Ba2Cu3VS6 [C2/c]
functional: DFT (r2SCAN)
dν/dP of the highest-wavenumber mode: 5.3 cm-1/GPa
mode Grüneisen parameter of the highest-frequency phonon: 0.43
γ_min for phonon modes with ω ≥ 50 cm-1: 0.28
incompressibility: 39 GPa

LaIrZn2Al [Imm2]
functional: DFT (r2SCAN)
electronic density of states at the Fermi level N(E_F): 0.51 per eV per atom

CsLi2BrCl2 [Cmcm]
functional: r²SCAN+rVV10 shifted to the HSE06 gap
photon energy hν at the 1 per micron onset of direct absorption: 6.55 eV
computed onset–gap separation (E_onset − E_gap): 0.13 eV
photon energy hν at the 10 per micron onset of direct absorption: 7.30 eV
589 nm absorption coefficient due to k-conserving transitions: 0.00 per μm
ideal solar cell efficiency for a 0.5 μm thick absorber with direct absorption only: 0.0 %

LaCmO2Cl2 [P4mm]
functional: r²SCAN shifted to the HSE06 gap
n_⊥c (λ = 589 nm): 2.04
refractive index at 589 nm for light polarized along c: 2.00